Calculated properties

- KIrTe2 (P-3m1), temperature: 300: self-consistent phonons (a learned potential corrected by r2SCAN+rVV10, on DFT's structure as the potential relaxed it when warm) vibrational free energy F_vib at room temperature (SCPH, r²SCAN-corrected ML potential) -39.4 meV per atom, vibrational entropy at 300 K by SCPH in a potential corrected to r2SCAN 154.0 J/(mol K), onset temperature of phonon stability (SCPH, ML potential corrected to r²SCAN) 0.0 K
- RbBiF4 (R-3m), temperature: 300: self-consistent phonons (a learned potential corrected by r2SCAN, on DFT's structure as the potential relaxed it when warm) vibrational free energy F_vib at room temperature (SCPH, r²SCAN-corrected ML potential) -24.6 meV per atom, vibrational entropy at 300 K by SCPH in a potential corrected to r2SCAN 206.4 J/(mol K), onset temperature of phonon stability (SCPH, ML potential corrected to r²SCAN) 0.0 K
- CsAlSiO4 (F-43m), temperature: 300: self-consistent phonons (a learned potential corrected by r2SCAN, on DFT's structure as the potential relaxed it when warm) vibrational free energy F_vib at room temperature (SCPH, r²SCAN-corrected ML potential) 52.9 meV per atom, vibrational entropy at 300 K by SCPH in a potential corrected to r2SCAN 135.8 J/(mol K), onset temperature of phonon stability (SCPH, ML potential corrected to r²SCAN) 0.0 K
- Na2Li2Cu2Se3 (I4mm), temperature: 300: self-consistent phonons (a learned potential corrected by r2SCAN, on DFT's structure as the potential relaxed it when warm) vibrational free energy F_vib at room temperature (SCPH, r²SCAN-corrected ML potential) -27.7 meV per atom, vibrational entropy at 300 K by SCPH in a potential corrected to r2SCAN 316.8 J/(mol K)
- cubic CsPbF3, temperature: 300: self-consistent phonons (a learned potential corrected by r2SCAN, on DFT's structure as the potential relaxed it when warm) vibrational free energy F_vib at room temperature (SCPH, r²SCAN-corrected ML potential) -67.6 meV per atom, vibrational entropy at 300 K by SCPH in a potential corrected to r2SCAN 223.5 J/(mol K), onset temperature of phonon stability (SCPH, ML potential corrected to r²SCAN) 280 K
- Ba3TaCuAs4 (P2_12_12_1), temperature: 300: self-consistent phonons (a learned potential corrected by r2SCAN, on DFT's structure as the potential relaxed it when warm) vibrational free energy F_vib at room temperature (SCPH, r²SCAN-corrected ML potential) -51.7 meV per atom, vibrational entropy at 300 K by SCPH in a potential corrected to r2SCAN 382.5 J/(mol K), onset temperature of phonon stability (SCPH, ML potential corrected to r²SCAN) 0.0 K, σ^A (300 K, SCPH, r2SCAN-corrected MLIP, no zero-point motion) 0.23
- chalcopyrite ZnGeAs2 (I-42d), temperature: 300: self-consistent phonons (a learned potential corrected by r2SCAN, on DFT's structure as the potential relaxed it when warm) vibrational free energy F_vib at room temperature (SCPH, r²SCAN-corrected ML potential) -20.3 meV per atom, vibrational entropy at 300 K by SCPH in a potential corrected to r2SCAN 132.4 J/(mol K), onset temperature of phonon stability (SCPH, ML potential corrected to r²SCAN) 0.0 K, σ^A (300 K, SCPH, r2SCAN-corrected MLIP, no zero-point motion) 0.18; vs observed: standard entropy 150.7 J/(mol K)